First-principles data

Compound	Symmetry	Theory	Result
MnNaCs2F6	C2/m	r2SCAN+U	EFG tensor eigenvalue Vzz for Na -0.76 ×10²¹ V/m²; EFG asymmetry (Na) 0.09; magnitude of e²qQ/h at the Na site 1.92 MHz; highest Na NQR frequency 0.959 MHz
Ga11RhSr	C2/m	r2SCAN meta-GGA	EFG tensor eigenvalue Vzz for Sr 3.99 ×10²¹ V/m²; EFG asymmetry (Sr) 0.49; magnitude of e²qQ/h at the Sr site 29.4 MHz; highest Sr NQR frequency 4.81 MHz; EFG tensor eigenvalue Vzz for Rh -1.12 ×10²¹ V/m²; EFG asymmetry (Rh) 0.67